First-principles data

Task: estimate the r²SCAN result for tetragonal W3TaSi8 (tungsten tantalum silicide) (P4/mmm).
Answer: cell volume V 164.0 Å³ and number of atoms in the cell 12

Task: estimate the LDA result for rock-salt AlSb (Fm-3m).
Answer: volume of the unit cell 182.9 Å³, number of atoms in the cell 8 and volume per atom 22.86 Å³

Task: estimate the PBE+U result for KFeSnO4 (Pnma).
Answer: cell volume 575.1 Å³ and number of formula units Z 4

Task: estimate the r²SCAN result for NiCu4Al2 (R3m).
Answer: cell volume V (hexagonal axes, 21 atoms) 257.1 Å³

Task: estimate the r²SCAN result for monoclinic zinc diarsenide.
Answer: unit cell volume 558.0 Å³ and number of formula units Z 8

Q: What does PBEsol give for hexagonal AsAu3Ca3PSb (P-6)?
A: The volume of the unit cell (9 atoms) is 188.3 Å³.

Q: What does r²SCAN give for hexagonal Ca2LuN2 (calcium lutetium nitride) (P6_3/mmc)?
A: The cell volume is 192.3 Å³ and the number of atoms in the cell is 10.

Task: estimate the LAK result for hexagonal cobalt(II) telluride (P6_3/mmc).
Answer: unit cell volume 73.57 Å³ and number of atoms in the cell 4

Q: What does PBE give for trigonal intermetallic Pt2Al3 (P-3m1)?
A: The unit cell volume (5 atoms) is 81.44 Å³.

Task: estimate the HSE06+D3 result for triclinic ClHgI2 (P1).
Answer: cell volume (8 atoms) 323.5 Å³ and volume per atom 40.44 Å³

Task: estimate the r²SCAN result for tetragonal Y2MgNi3Ge4 (yttrium magnesium nickel germanide) (P-4m2).
Answer: volume of the conventional unit cell 168.0 Å³ and number of atoms in the cell 10

Task: estimate the MACE-MPA-0 (machine-learned potential) result for cubic V6CrGe (vanadium chromium germanide) (Pm-3).
Answer: conventional cell volume 103.4 Å³, number of atoms in the cell 8 and volume per atom 12.92 Å³